{"compound": "CaIrO3-type sodium nickel fluoride", "method": "r2SCAN+U", "mean-field ordering temperature [K]": 40, "paramagnetic Curie–Weiss temperature [K]": -19, "experiment": "NaNiF3 (orthorhombic, Pnma): Curie-Weiss temperature -280 K"}
{"compound": "LiInSnCl6", "space_group": "P-31c", "method": "r2SCAN+rVV10", "electron DOS mass mde [m0]": 2.3, "conduction band effective density of states Nc at 300 K [per cm³]": 8.6e+19, "ΔE to next CB [eV]": 0.15, "effective mass of holes [m0]": 0.89, "mdh* [m0]": 1.4, "effective density of states in the valence band at 300 K [per cm³]": 4.2e+19}
{"compound": "CaGa2SiP2N2", "space_group": "Fmm2", "method": "SevenNet-0 (machine-learned potential)", "average volume per atom [A^3/atom]": 16.8}
{"compound": "Cs3NaW2O8", "space_group": "P-3m1", "method": "DFT-r2SCAN", "in-plane electron effective mass m*ab [m0]": 7.4, "effective electron mass in the c direction [m0]": 3.5}
{"compound": "a-ZrO2-TeO2 (molar ratio 80:20)", "method": "r2SCAN with HSE06's shift", "remark": "a learned potential made the glass", "index of refraction at 633 nm": 2.196}
{"compound": "AgReO2F4", "space_group": "P-421m", "method": "r2SCAN+rVV10", "minimum Re–O interatomic distance [angstrom]": 1.68, "minimum Re–F interatomic distance [angstrom]": 1.87, "minimum Ag–F interatomic distance [angstrom]": 2.32}
{"compound": "BaRu2Sb2", "space_group": "I4/mmm", "method": "TM", "average volume per atom [A^3/atom]": 23.4}
{"compound": "MgNi2TeO6", "space_group": "P21/c", "method": "r2SCAN+U shifted to the HSE06 gap", "index of refraction for b-polarized light (589 nm)": 1.97, "index of refraction at 589 nm almost perpendicular to the ab-plane": 2.00, "real part of the refractive index at 589 nm with the electric field 6° off the a axis": 2.02}
{"compound": "S", "space_group": "Pnnm", "system": "+3% biaxial strain in the (001) plane, other dimensions held", "method": "GW (G0W0@r2SCAN)", "calculated Eg [eV]": 3.90, "experiment": "unstrained S (orthorhombic, Fddd): band gap 2.6 eV"}
{"compound": "Bi5Fe2O12 (11-1) surface", "space_group": "C2/m", "system": "top layer Bi, then 3 O", "method": "DFT-r2SCAN", "outward relaxation of surface Bi atoms relative to the slab center [angstrom]": 0.04}
{"compound": "Zr4NS5", "space_group": "C2/m", "method": "DFT-r2SCAN", "DOS at EF [per eV per atom]": 0.25}
{"compound": "CoNiPd6", "space_group": "P4/mmm", "method": "DFT-r2SCAN", "intensity reflection coefficient at 450 nm [%]": 64, "intensity reflection coefficient at 550 nm [%]": 68, "intensity reflection coefficient at 633 nm [%]": 71, "intensity reflection coefficient at 650 nm [%]": 72}
{"compound": "K3FeV2O8", "space_group": "P-3m1", "method": "r2SCAN+U", "Vzz at the Fe nucleus [×10²¹ V/m²]": -0.37, "Fe-site field-gradient asymmetry parameter": 0.00, "Vzz at the V nucleus [×10²¹ V/m²]": -2.86, "V-site field-gradient asymmetry parameter": 0.00, "abs(CQ) for V [MHz]": 3.59, "highest V NQR frequency [MHz]": 0.770}
{"compound": "TeSe2", "space_group": "C2", "system": "at 300 K", "method": "r2SCAN+rVV10", "phonon frequency at 50% of cumulative κ_lat (grain size 100 nm) [cm-1]": 40, "phonon frequency at 90% of cumulative κ_lat (grain size 100 nm) [cm-1]": 89}
{"compound": "CuCrSnS4 (110) surface", "space_group": "Imma", "system": "top layer half a layer of Cu, then S, from the bulk band edges", "method": "DFT-HSE06", "surface electron affinity [eV]": 4.75}
{"compound": "V8Nb", "space_group": "I4/mmm", "method": "DFT-r2SCAN", "ρ [g/cc]": 6.664, "mean nearest-neighbour (NN) spacing [angstrom]": 2.534, "cell length a [angstrom]": 9.096, "unit cell dimension c [angstrom]": 3.014, "average distance from the Nb site to its 8 nearest neighbors [angstrom]": 2.700}
{"compound": "a-Ge5As40Te49S6 (at.%)", "method": "a learned potential", "mass density [g/cc]": 5.117, "number of atoms per unit volume [atoms/nm³]": 31.442, "MCN": 2.595}
{"compound": "Pb4CdS5", "space_group": "I4", "method": "DFT-HSE06", "calculated Eg [eV]": 1.50}
{"compound": "In5BP3Sb3", "space_group": "P3m1", "method": "DFT-PBEsol", "optical reflectance for 589 nm light [%]": 41.95, "index of refraction at 589 nm": 4.099, "extinction coefficient at 589 nm": 1.498, "index of refraction at 193 nm": 0.867, "extinction coefficient at 193 nm": 2.229}
{"compound": "Nb3B4", "space_group": "C2/m", "system": "substitutional vanadium on the Nb site (7-fold site), 1 in every 15 substituted", "method": "DFT-HSE06", "electronic DOS in a window of about ±0.4 eV centered on the Fermi energy [states/eV per atom]": 0.255}
{"compound": "Ca3ZnO4", "space_group": "Pmn21", "system": "mobile holes (h⁺)", "method": "HSE06 + SOC", "maximum power factor per unit relaxation time (PF/τ) at 300 K [×10¹⁰ W/(m K² s)]": 30, "maximum power factor per unit relaxation time (PF/τ) at 600 K [×10¹⁰ W/(m K² s)]": 41, "maximum power factor per unit relaxation time (PF/τ) at 900 K [×10¹⁰ W/(m K² s)]": 46}
{"compound": "beta-Bi2Mo2O9", "method": "PBE0", "calculated Eg [eV]": 4.71, "experiment": "optical gap 2.7 eV (direct transition assumed, diffuse reflectance Tauc plot)"}
{"compound": "pectolite (NaCa2Si3O8(OH))", "system": "Li(Ca), Wyckoff position 2i (0.36, 0.42, 0.15), at the chemical potential limit that most favours the defect", "method": "r2SCAN with HSE06 band edges", "remark": "further charges may be stable", "energy of defect formation with the Fermi level at the gap centre [eV]": 0.31}
{"compound": "Fd-3m PrMg2(110) on F-43m CdS(110)", "method": "r2SCAN+rVV10", "shortest distance across the interface [angstrom]": 2.63, "interface dipole potential step ΔV [eV]": -1.08}